compound	symmetry	functional	result	experiment
WO2Br2	Fmm2	optB86b-vdW	density ρ 5.55 g cm⁻³; formation energy ΔEcp relative to the most competing phases -26 meV per atom	-
URh2Si2	P4/nmm	r2SCAN meta-GGA	density ρ 9.99 g cm⁻³; formation energy ΔEcp relative to the most competing phases 54 meV per atom; cohesive energy 6.06 eV/atom; DOS at the Fermi level 0.66 per eV per atom	-
thortveitite-type In2Ge2O7	C2/m	r2SCAN meta-GGA	density ρ 5.66 g cm⁻³; formation energy ΔEcp relative to the most competing phases -5 meV per atom; cohesive energy 4.79 eV/atom	-
Mn2ScMoO6	R3	r2SCAN+U	density ρ 5.04 g cm⁻³	-
MnZnSb	R3m	r2SCAN meta-GGA	density ρ 6.56 g cm⁻³; formation energy ΔEcp relative to the most competing phases 111 meV per atom; cohesive energy 2.47 eV/atom; DOS at the Fermi level 0.30 per eV per atom	MnZnSb (ZrSiSe type, P4/nmm): density 7.11 g/cm³ (refined occupancies Mn 0.889, Zn 0.942, X-ray diffraction)
Rh2MnSb	I4/mmm	GGA-PBE	density ρ 10.24 g cm⁻³; formation energy ΔEcp relative to the most competing phases 37 meV per atom; cohesive energy 4.83 eV/atom; DOS at the Fermi level 0.37 per eV per atom	-
lithium hexafluoromanganate(IV)	P42/mnm	GGA-PBE	density ρ 3.14 g cm⁻³; formation energy ΔEcp relative to the most competing phases -54 meV per atom; cohesive energy 4.24 eV/atom	-
NaTlSe	Pnma	r2SCAN meta-GGA	density ρ 6.22 g cm⁻³; cohesive energy 2.73 eV/atom	-
AuSnSb7	P3m1	r2SCAN meta-GGA	density ρ 7.41 g cm⁻³; cohesive energy 2.71 eV/atom; DOS at the Fermi level 0.367 per eV per atom	-
KAuO2	I41/a	r2SCAN meta-GGA	density ρ 6.92 g cm⁻³; formation energy ΔEcp relative to the most competing phases 84 meV per atom; cohesive energy 3.32 eV/atom	KAuO2 (Pmmm): density 7.06 g/cm³ (X-ray powder diffraction)
La2MoO6	I-42m	r2SCAN meta-GGA	density ρ 5.23 g cm⁻³; cohesive energy 6.49 eV/atom	-
B5SeS4	C2/m	r2SCAN meta-GGA	density ρ 2.88 g cm⁻³; formation energy ΔEcp relative to the most competing phases 17 meV per atom; cohesive energy 4.94 eV/atom	-